HgBe2Te3 (space group Imm2) (carriers: holes) was studied in HSE06 with spin-orbit coupling where it matters, averaged at 300 K, where its HSE06 mean hole effective mass m<sub>h</sub>* equals 0.34 mₑ.